PET-OMAD-S (machine-learned potential) run on MoReS₂Te₂ in Imm2, No. 44 finished: volume of the unit cell = 513.3 Å³, number of formula units Z = 4
r²SCAN run on Sc₃Zr in Pm3̄m, No. 221 finished: volume of the unit cell (4 atoms) = 96.68 Å³